DFT results

We ran LDA on B2 MgSc [Pm-3m, cubic] and found that its unit cell volume (Z = 1) is 43.29 Å³ and its volume per atom is 21.64 Å³.
When ZrTaCSi [R3m, rhombohedral] is calculated with r2SCAN, the unit cell volume (hexagonal axes) is 180.4 Å³ and the number of atoms in the cell is 12.
When CdHgSSe [P3m1, trigonal] is calculated with PBE, the unit cell volume is 113.6 Å³ and the number of formula units Z is 1.
We ran r2SCAN on Cr2Ga [I4/mmm, tetragonal] and found that its unit cell volume (6 atoms) is 81.54 Å³.
When PbZrO2Se [P4/mmm, tetragonal] is calculated with PBEsol, the unit cell volume is 92.83 Å³ and the number of atoms in the cell is 5.
We ran PBE on wurtzite ZnS [P63mc, hexagonal] and found that its unit cell volume is 81.04 Å³ and its number of atoms in the cell is 4.
We ran PBE on CsCl-type MnPd (remark: not the ground state) and found that its unit cell volume is 30.45 Å³ and its number of formula units Z is 1.
When Ag4SrAs2 [R-3m, rhombohedral] is calculated with r2SCAN, the unit cell volume (hexagonal axes) is 440.8 Å³ and the number of formula units Z is 3.